Compound; Symmetry; System; Functional; Remark; Result
zircon-type scandium vanadate; I41/amd, no. 141; Vac_O center; r²SCAN with HSE06 band edges; further charges may be stable; "unpaired electrons (charge +2) 0.00; unpaired electrons (charge +1) 1; unpaired electrons (charge 0) 0.00"
Bi1 O6 V1 Zn2; P-1, no. 2; N_O center, lattice site 2i, frac. coords [0.44, 0.62, 0.19]; r²SCAN with HSE06 band edges; -; "unpaired electrons (charge +1) 0.00; unpaired electrons (charge 0) 1; unpaired electrons (charge -1) 0.00"
Cs4 H10 Mg3; Cmce, no. 64; Sc_Mg center, Wyck. 8f, x/a = 0, y/b = 0.12, z/c = 0.84; r²SCAN with HSE06 band edges; further charges may be stable; "unpaired electrons (charge +1) 0.00; unpaired electrons (charge 0) 1; unpaired electrons (charge -1) 2"
Bi1 Cu2 La1 O2 S2; P4mm, no. 99; Mn_Cu center; r²SCAN with HSE06 band edges; further charges may be stable; unpaired electrons (charge +1) 5
Ca2 Cl1 O4 V1; Pbcm, no. 57; F_O center, Wyckoff 8e, x = 0.21, y = 0.57, z = 0.03; r²SCAN with HSE06 band edges; further charges may be stable; "unpaired electrons (charge +1) 0.00; unpaired electrons (charge 0) 1"
Mg2Pt3O8; C2/m; interstitial Mg; r²SCAN with HSE06 band edges; further charges may be stable; "unpaired electrons (charge +2) 0.00; unpaired electrons (charge +1) 1"
Mg3 N4 W1; Pmn21, no. 31; W_i center; r²SCAN with HSE06 band edges; -; "unpaired electrons (charge +5) 1; unpaired electrons (charge +4) 0.00; unpaired electrons (charge +3) 1; unpaired electrons (charge +2) 2; unpaired electrons (charge +1) 1; unpaired electrons (charge 0) 0.00"
Sr2ZnPdO5; Cmc21; O vacancy, site 4a at 0 0.36 0.68; r²SCAN with HSE06 band edges; -; "unpaired electrons (charge +1) 1; unpaired electrons (charge 0) 0.00"
In(SeO3)(OH); P-1; interstitial H; r²SCAN with HSE06 band edges; -; "unpaired electrons (charge +1) 0.00; unpaired electrons (charge 0) 1; unpaired electrons (charge -1) 0.00"
2H-molybdenum disulfide; -; W_i center; r²SCAN+rVV10 with HSE06 band edges; further charges may be stable; "unpaired electrons (charge +3) 3; unpaired electrons (charge -2) 0.00"
Mg3CdTe4; P-4m2; Te on Cd's site; r²SCAN+rVV10 with HSE06 band edges; -; "unpaired electrons (charge +2) 0.00; unpaired electrons (charge +1) 1; unpaired electrons (charge 0) 0.00; unpaired electrons (charge -1) 1; unpaired electrons (charge -2) 0.00"
AgMg2AlTe4; I-42m; Mg on Al's site; r²SCAN+rVV10 with HSE06 band edges; -; "unpaired electrons (charge 0) 1; unpaired electrons (charge -1) 0.00"
CsCdBr3 (cesium cadmium bromide); P63/mmc, no. 194; Se_Br center; r²SCAN+rVV10 with HSE06 band edges; -; "unpaired electrons (charge +3) 0.00; unpaired electrons (charge +1) 0.00; unpaired electrons (charge 0) 1; unpaired electrons (charge -1) 0.00"
B2 Ba2 Mg1 O6; R-3m, no. 166; Li_Mg center; r²SCAN with HSE06 band edges; further charges may be stable; "unpaired electrons (charge 0) 1; unpaired electrons (charge -1) 0.00"
PbFCl-type strontium fluorochloride; -; V_Sr center; r²SCAN with HSE06 band edges; -; "unpaired electrons (charge +2) 0.00; unpaired electrons (charge +1) 1; unpaired electrons (charge 0) 0.00; unpaired electrons (charge -2) 0.00"
alpha-cuprous aluminum tetrachloride; -; Ni_Cu center; r²SCAN with HSE06 band edges; -; "unpaired electrons (charge +1) 2; unpaired electrons (charge 0) 1; unpaired electrons (charge -1) 0.00"